Within r2SCAN, the (10-10) surface of Ga<sub>3</sub>PtSr<sub>2</sub> (P-6m2) (outermost layer half a layer of Ga, subsurface Pt (out of PtGa) and 2 Sr) is found to have a work function φ of 3.8 eV.